With r²SCAN, we obtain for Sr2LaRh (No. 129) a La–Rh nearest-neighbor distance of 2.92 Å, a Sr–Rh nearest-neighbor distance of 2.92 Å and a distance between nearest strontium atoms of 4.13 Å.
With r²SCAN, we obtain for Ba2In2Sn (C2/m) an interband ε2 at 3 eV of 11 and an interband ε2 at 5 eV of 5.3.
Calculations on LuLiO2 (P63/mmc) with r²SCAN yield a ρ of 6.267 g/cc, an average nearest-neighbor distance ⟨dNN⟩ of 1.887 Å, an a-axis lattice constant of 3.379 Å, a unit-cell edge length c of 11.47 Å and a ⟨d⟩ from the Li site to its 2 NNs of 1.770 Å.
With HSE06, we obtain for ZrV3C4 (Pmmm) a wavenumber of the lowest-lying optical phonon at the Brillouin zone centre (negative if imaginary) of -106.8 cm-1.
With r²SCAN, we obtain for Y6Ni2Ag (Immm) an unscreened plasma energy of the conduction electrons of 1.58 eV, a lowest principal unscreened plasma frequency of 1.32 eV, a lowest plasmon excitation energy of 12.15 eV, a −ε1/ε2 at 633 nm of 0.31, a solar-weighted absorptance of an optically thick sample of 42 % and a fraction of daylight transmitted by a 10-nm-thick film of 29 %.
With r2SCAN+rVV10, we obtain for Tl3SiTe3 (P-1) a convex hull distance ΔE_hull of 0.0 meV/atom, a cohesive energy of the solid of 3.08 eV per atom, a ρ of 7.29 g/cc and a ΔEf with SOC of -0.256 eV per atom. In experiments on it, the density is 7.37 g/cm³ (triclinic, X-ray density from lattice parameters).
Calculations on Pa-3 PtAs2(100) on F-43m InP(100) with r2SCAN+rVV10 yield a shortest interfacial contact distance of 2.37 Å.
Calculations on Sr2Pt3O8 (No. 12) with r²SCAN yield a convex hull distance ΔE_hull of 0.0 meV/atom, a cohesive energy of the solid of 4.83 eV per atom, a ρ of 8.02 g/cc and a ΔEf with SOC of -1.516 eV per atom.